First-principles data

Task: estimate the r2SCAN result for the Fe-Rh-Zn compound FeRh2Zn (P4/mmm).
Answer: cell volume V (4 atoms) 52.96 Å³

Q: What does r2SCAN give for Co2Hf2NbN5 (cobalt hafnium niobium nitride) (C2/m)?
A: The cell volume V (20 atoms) is 218.4 Å³.

Task: estimate the vdW-DF3-opt2 result for Tl2CeP2S7 (P21/c).
Answer: cell volume V 1190 Å³ and number of formula units Z 4

Task: estimate the HSE06+D3 result for CaMgP2Te5Se (P1).
Answer: cell volume V 310.7 Å³ and number of atoms in the cell 10

Q: What does r²SCAN+D3(BJ)+SOC give for 1T-palladium diselenide?
A: The cell volume V is 59.44 Å³, the number of atoms in the cell is 3 and the volume per atom is 19.81 Å³.

Q: What does r2SCAN give for A-lanthanum oxide?
A: The cell volume V is 81.90 Å³ and the number of formula units Z is 1.

Q: What does r2SCAN give for BaCu2(AsO4)2 (P21/c)?
A: The cell volume V is 364.0 Å³ and the number of formula units Z is 2.

Q: What does r2SCAN give for Ta3InC2S2 (R-3m)?
A: The cell volume V (hexagonal axes) is 375.1 Å³ and the number of formula units Z is 3.

Task: estimate the PBEsol result for the Co-Ag compound CoAg (P-6m2).
Answer: cell volume V (2 atoms) 27.59 Å³ and volume per atom 13.79 Å³

Task: estimate the PET-OMat-S (machine-learned potential) result for K2LuAuI6 (potassium lutetium gold iodide) (Fm-3m).
Answer: cell volume V (40 atoms) 1717 Å³

Q: What does r2SCAN give for BaNbSbO6 (Cm)?
A: The cell volume V (Z = 2) is 286.1 Å³ and the volume per atom is 15.89 Å³.

Q: What does PET-OMat-S (machine-learned potential) give for Hf2PbGeO8 (Cmm2)?
A: The cell volume V (Z = 2) is 297.8 Å³.